Calculated properties

- F7Fe2K [#65]: PBE+U volume of the unit cell (20 atoms) 265.0 Å³
- Gd2AgTl [Fm-3m]: r2SCAN meta-GGA volume of the unit cell 419.5 Å³, number of formula units Z 4
- Au5Bi [#10]: HSE06 hybrid DFT (remark: doubtful: it relaxed to a cell whose proportions differ from the given one's by over 8%) volume of the unit cell 116.8 Å³, number of atoms in the cell 6
- Y4GeBiSe2 [Imma]: DFT (PBEsol) volume of the unit cell (Z = 4) 812.6 Å³
- Ag2AuIn [#123]: r2SCAN meta-GGA volume of the unit cell 73.61 Å³, number of atoms in the cell 4
- L12 FePt3 [#221]: PET-OMat (a learned potential that was trained on PBE), at its own relaxed structure and not DFT's volume of the unit cell 59.64 Å³, number of atoms in the cell 4
- Ta2Zr3VN6 [P-6m2]: PET-OMat-S (machine-learned potential) volume of the unit cell (Z = 1) 132.8 Å³, volume per atom 11.07 Å³
- Ge4MoTi [#13]: MACE-MPA-0 (machine-learned potential) volume of the unit cell 189.3 Å³, number of atoms in the cell 12
- CoPS [Pmn21]: r2SCAN meta-GGA volume of the unit cell (6 atoms) 80.70 Å³
- Cs3Li2Mn3Se6 [#22]: r2SCAN meta-GGA volume of the unit cell 1585 Å³, number of atoms in the cell 56, volume per atom 28.31 Å³
- FeNi2Pt [#51]: DFT (PBEsol) volume of the unit cell (Z = 2) 95.67 Å³
- In4PbSn3Te4 [#6]: r²SCAN+D3(BJ) volume of the unit cell (Z = 1) 437.2 Å³
- HgMg2Se2Te [#8]: DFT (PBEsol) volume of the unit cell 350.0 Å³, number of atoms in the cell 12
- BF6Lu [#62]: r2SCAN meta-GGA volume of the unit cell 413.8 Å³, number of formula units Z 4
- CoFe4IrSi2 [#115]: r2SCAN meta-GGA volume of the unit cell 92.00 Å³, number of formula units Z 1
- Cl2Se2VW [#156]: r²SCAN+rVV10 volume of the unit cell (6 atoms) 124.3 Å³, volume per atom 20.72 Å³
- L12 Cu3Pt: DFT (PBE) volume of the unit cell (4 atoms) 51.58 Å³
- Ag2LiNbSe4 [#111]: r²SCAN+rVV10 volume of the unit cell (Z = 1) 229.4 Å³
- AlInLa2O10Ta2 [#15]: r2SCAN meta-GGA volume of the unit cell 874.9 Å³, number of formula units Z 4
- Si2Th [#191]: GAM volume of the unit cell (3 atoms) 55.53 Å³
- CuInNiPd [#47]: SevenNet-0 (machine-learned potential) volume of the unit cell 58.25 Å³, number of formula units Z 1
- Al4Pd2Y5 [#55]: r2SCAN meta-GGA volume of the unit cell 495.2 Å³, number of formula units Z 2, volume per atom 22.51 Å³
- IrO4Ti [#14]: MACE-MPA-0 (machine-learned potential) volume of the unit cell (Z = 2) 121.1 Å³
- alpha-CTa2: revPBE+D3 volume of the unit cell (3 atoms) 40.50 Å³